Calculations on a neutral vacancy on the O sublattice (V_O) in Gd5Lu3O12 (I2_12_12_1) (8d (0.11, 0.16, 0.38), O-rich chemical potentials) with r²SCAN yield a defect formation energy (no ionic relaxation) of 6.96 eV and a change in net magnetic moment of 0.0 Bohr magnetons. With GGA-PBEsol, we obtain for the (10-11) surface of Be2Zr (P6/mmm) (9.2 Å film) (remark: doubtful: the cells may differ in a second way, such as a distortion that only some of them made, so their differences needn't come from the stated change) an E_surf of 1.89 J/m2. Calculations on Rh7Zn (Fm-3m) with PET-OMat-S (machine-learned potential) yield a V/N of 14.0 Å3/atom. Calculations on TiAl (P4/mmm) (on the lattice of MnAl) with MACE-MPA-0 (machine-learned potential) yield a min. optical phonon freq. at Γ (imag. as negative) of 404.2 cm^-1. With r²SCAN+rVV10, we obtain for CsBaCuBr4 (P2_1/m) a number of 4p electrons per bromine atom in filled states of 5.7 and a Br 4p-band center vs. VBM (occupied states) of -3.06 eV. Calculations on BaNi2N4 (Cmmm) with r²SCAN yield a ρλ along the worst axis of 226 ×10⁻¹⁶ Ω m². With r²SCAN, we obtain for CaCu5P2 (Immm) a N(E_F) of 0.29 per eV per atom. Calculations on Pt2GeBi3 (Pm) with r²SCAN+rVV10 yield a reflectivity (450 nm) of 63 %, a reflectivity (550 nm) of 62 %, a reflectivity (633 nm) of 60 % and a reflectivity (650 nm) of 61 %. Calculations on Al5N2P3 (Imm2) with GGA-PBEsol yield a Voigt–Reuss–Hill shear modulus of 60.75 GPa, a Young's modulus (Voigt–Reuss–Hill average) of 155.1 GPa, a ν (Hill average) of 0.276, a H_V (empirical estimate) of 9.173 GPa, a speed of sound (longitudinal, polycrystalline) of 8.521 km s⁻¹ and a polycrystalline shear wave velocity of 4.738 km s⁻¹. Calculations on LaNiIn (P-62m) with r²SCAN yield an E_form of -0.50 eV per atom. With r²SCAN, we obtain for In3Si23 (Pm-3n) (T/K = 300) a phonon frequency at 50% of cumulative κ_lat (grain size 100 nm) of 204 cm^-1 and a phonon frequency at 90% of cumulative κ_lat (grain size 100 nm) of 261 cm^-1. Calculations on electrons in MgAlO(PO4) (P21/c) with r²SCAN + spin-orbit coupling yield a Seebeck coefficient at 900 K and a carrier concentration of 1e+18 cm⁻³ of -547 uV/K, a Seebeck coefficient at 900 K and a carrier concentration of 1e+19 cm⁻³ of -350 uV/K and a Seebeck coefficient at 900 K and a carrier concentration of 1e+20 cm⁻³ of -166 uV/K. With r²SCAN, we obtain for V3AuN (Cmmm) a minimum vanadium–nitrogen bond distance d_min of 1.97 Å and a minimum vanadium–gold bond distance d_min of 2.79 Å. With r²SCAN, we obtain for LaPd2O4 (I4_1/a) a calculated energy band gap of 0.00 eV. Calculations on SrBi2O4 (C2/m) with r²SCAN+rVV10 and r²SCAN yield a band center of the strongest IR absorption of 215 cm^-1, a maximum IR mode intensity of 1644 km/mol, a sum of infrared (IR) band intensities of 5554 km/mol and a frequency of the highest polar LO mode of 688 cm^-1. With r²SCAN, we obtain for Pd2Pt5B2 (P-1) a reflectivity (450 nm) of 52 %, a reflectivity (550 nm) of 60 %, a reflectivity (633 nm) of 65 % and a reflectivity (650 nm) of 66 %. With r²SCAN, we obtain for half-Heusler HfRhAs (F-43m) a minimum hafnium–rhodium bond distance d_min of 2.62 Å and a minimum rhodium–arsenic bond distance d_min of 2.62 Å. Calculations on Mn3Pt (P-4m2) with r²SCAN yield an E_form of -0.47 eV per atom. With GGA-PBEsol, we obtain for Pd4Bi4Te3Se (R3) an E_form of -0.36 eV per atom. Calculations on the Ta(110)/TmTl(110) interface with r²SCAN+rVV10 yield a work of interfacial separation of 2.99 J/m2, a d_min (film–substrate) of 2.97 Å and a ΔΦ (Ta relative to TmTl) of 1.15 eV. Calculations on TlSb(CO3)2 (C2/c) with r²SCAN+rVV10 yield a calculated minimum direct band gap with spin-orbit coupling of 3.45 eV. Calculations on FrYS2 (P63/mmc) with HSEsol yield a calculated lowest direct bandgap of 3.309 eV. With PBEsol+DMFT, we obtain for TiPtCuIn (F-43m) a largest local d moment surviving at long times in the paramagnet of 0.146 Bohr magnetons, a largest instantaneous d-shell magnetic moment of 1.622 Bohr magnetons and a m*/m_band of 1.141. Calculations on ZrFe3 (R-3m) with r²SCAN yield a Fe–Fe nearest-neighbor distance of 2.45 Å and a minimum zirconium–iron bond distance d_min of 2.86 Å. With r²SCAN+rVV10, we obtain for the Ag(100)/IrP3(100) interface (remark: this method failed a lab check: work of separation) a work of interfacial separation of 1.65 J/m2. Calculations on Cs2SiSe3 (C2/m) with r²SCAN+rVV10 yield a crystallographic density D_x of 4.06 g/cc, a signed distance to the hull of all other phases (positive above) of -34 meV/atom and a cohesive energy E_c of 3.60 eV per atom. With r²SCAN, we obtain for ScPt6Zn5 (Cmmm) a ρλ along the worst axis of 21.2 ×10⁻¹⁶ Ω m². With rVV10, we obtain for Ni5SiSe2 (I4/mmm) (remark: without LO-TO splitting) a top zone-centre optical mode of 310 cm^-1. With r²SCAN, we obtain for RbCdRhF6 (Imma) an energy offset between the first and second valence bands of 0.00 eV. With r²SCAN with HSE06 band edges, we obtain for a Zr dopant on an Y site (Zr_Y) in YZnPO (R-3m) a no. of unpaired e⁻ (charge +1) of 0.00, a no. of unpaired e⁻ (charge 0) of 1 and a no. of unpaired e⁻ (charge -1) of 0.00. Calculations on Bi4Si3O12 (I-43d) with r²SCAN shifted to the HSE06 gap + spin-orbit coupling yield an E_onset (direct absorption, α = 10/μm) of 4.97 eV, a direct absorption coefficient at 589 nm of 0.00 per μm and an ideal solar conversion efficiency of a 0.5 micron thick PV cell without phonon-assisted absorption of 0.0 %. Calculations on Hf5ZrN6 (C2/m) with r²SCAN yield a light transmittance τ_v of a 10 nm layer of 60 %, a width of the photon-energy range with hyperbolic dispersion of 0.00 eV and an average interband contribution to Im(ε) in the 800–2500 nm range of 12.